DFT results

GaI2Br in P21/c / r2SCAN+D4 / magnitude of the lattice energy: 101.2 kJ mol⁻¹